MS2 run on β-HfB2O5 finished: theoretical least direct gap = 4.87 eV
DFT (r2SCAN) run on BeGeAs2 (No. 122) finished: lattice thermal conductivity along a at 300 K by the Boltzmann equation in r2SCAN = 46.36 W/(m K), lattice thermal conductivity along b at 300 K by the Boltzmann equation in r2SCAN = 46.36 W/(m K), lattice thermal conductivity along c at 300 K by the Boltzmann equation in r2SCAN = 45.25 W/(m K), free path beyond which half of the heat is carried at 300 K by the Boltzmann equation in r2SCAN = 333.9 nm, mean lattice thermal conductivity with one isotope of each element at 300 K by the Boltzmann equation in r2SCAN = 48.71 W/(m K), share of the heat-carrying phonons' scattering that is by four-phonon collisions at 300 K by the Boltzmann equation in r2SCAN = 6.0 %